Simulation summary

LaSF in P4/nmm was studied in PET-MAD-S 1.6 (machine-learned potential), where its direction-averaged lattice contribution to the thermal conductivity at 300 K equals 5.012 W/m·K, its κL (⊥ c, 300 K) equals 5.318 W/m·K, its κL along the c axis at 300 K equals 4.400 W/m·K and its Tr(κL)/3 at 300 K with zero isotopic mass variance equals 5.019 W/m·K.
Within PET-OMAD-S (machine-learned potential), M-type lutetium orthotantalate in C2/c is found to have a direction-averaged lattice contribution to the thermal conductivity at 300 K of 2.236 W/m·K and a Tr(κL)/3 at 300 K with zero isotopic mass variance of 2.237 W/m·K.
Within PBEsol, zinc-blende boron monophosphide in F-43m is found to have a direction-averaged lattice contribution to the thermal conductivity at 300 K of 493.3 W/m·K and a Tr(κL)/3 at 300 K with zero isotopic mass variance of 550.8 W/m·K. In the lab, BP (F-43m) shows a thermal conductivity of 500 W/(m K) (cubic, 298 K).